First-principles data

At the PBE+D3(BJ) level, rhombohedral InGaPAs (R3m, no. 160) shows a unit cell volume (hexagonal axes) of 296.7 Å³, a number of atoms in the cell of 12 and a volume per atom of 24.73 Å³.

According to r2SCAN, LuCoC (P42/mmc) has a cell volume V of 85.50 Å³ and a number of atoms in the cell of 6.

At the r²SCAN+rVV10 level, cubic Li7Ni8CuBi8 (Fm-3m, no. 225) shows a conventional cell volume (Z = 4) of 1688 Å³ and a volume per atom of 17.58 Å³.

At the HSE06 level, tetragonal Ca2TiGeO6 (I4/m, no. 87) shows a volume of the conventional unit cell of 214.8 Å³, a number of atoms in the cell of 20 and a volume per atom of 10.74 Å³.

At the PET-OMat-S (machine-learned potential) level, monoclinic Mn2SiTeO7 (Cm, no. 8) shows a volume of the conventional unit cell of 278.4 Å³ and a number of atoms in the cell of 22.

At the PBEsol level, rhombohedral Li2GeWO6 (R3, no. 146) shows a volume of the unit cell (hexagonal axes) of 284.4 Å³ and a number of formula units Z of 3.

At the r2SCAN level, hexagonal Ba3CdN (P63/mmc, no. 194) shows a volume of the conventional unit cell (Z = 2) of 369.4 Å³ and a volume per atom of 36.94 Å³.

According to PBE, tetragonal Mg4ZnO5 (I4/mmm, no. 139) has a unit cell volume of 194.3 Å³ and a number of formula units Z of 2.

At the PBEsol level, rhombohedral W2MoRh (R-3m, no. 166) shows a unit-cell volume (hexagonal axes, 12 atoms) of 182.7 Å³ and a volume per atom of 15.23 Å³.

At the PET-MAD-S 1.6+D3(BJ) (machine-learned potential) level, tetragonal Hg3SeTe2 (I-4m2, no. 119) shows a unit cell volume (12 atoms) of 395.3 Å³.

At the PBEsol level, tetragonal Fr2NbSeBr5 (I4mm, no. 107) shows a cell volume V of 624.6 Å³ and a number of formula units Z of 2.

At the HSE06 level, BaZnOS (Cmcm) shows a cell volume V of 313.4 Å³ and a number of atoms in the cell of 16.

According to GFN1-xTB (tight binding), trigonal ordered MoS0.25Se1.75 (P3m1, no. 156) (remark: doubtful: it relaxed to a cell whose proportions differ from the given one's by over 8%) has a unit cell volume (12 atoms) of 239.5 Å³.

At the PBEsol level, trigonal PtPdTe3Se (P3m1, no. 156) shows a cell volume V of 137.0 Å³ and a number of formula units Z of 1.

According to r2SCAN, rhombohedral Np3AmO8 (R-3m, no. 166) has a cell volume (hexagonal axes) of 475.6 Å³ and a number of formula units Z of 3.

According to r2SCAN, rhombohedral Fe7PdSe16 (R-3, no. 148) has a cell volume (hexagonal axes) of 1188 Å³, a number of atoms in the cell of 72 and a volume per atom of 16.50 Å³.

At the r2SCAN level, CaMg2 (P63/mmc) shows a unit cell volume of 339.1 Å³, a number of atoms in the cell of 12 and a volume per atom of 28.26 Å³.

At the HSE06 level, Ca3Al3Sn2SbO14 (P321) shows a volume of the conventional unit cell of 296.6 Å³ and a number of formula units Z of 1.

According to PBEsol, Ca2CdH6 (Fm-3m) has a unit-cell volume (Z = 4) of 386.0 Å³.

At the r²SCAN0 level, trigonal Lu8Y7MoO24 (P-3m1, no. 164) shows a unit cell volume of 573.6 Å³ and a number of atoms in the cell of 40.

At the r²SCAN+rVV10 level, ZrW2S5Se (Cm) shows a unit cell volume of 364.9 Å³ and a number of formula units Z of 2.

At the r2SCAN level, tetragonal Sr2Au3Ga4Ge (P-4m2, no. 115) shows a cell volume (Z = 1) of 213.5 Å³.

At the r2SCAN level, tetragonal V4Co5Sb5 (I-4, no. 82) shows a unit-cell volume of 468.3 Å³, a number of atoms in the cell of 28 and a volume per atom of 16.72 Å³.

At the PBEsol level, monoclinic Li5Cr2H13 (C2/m, no. 12) shows a cell volume (Z = 2) of 295.6 Å³.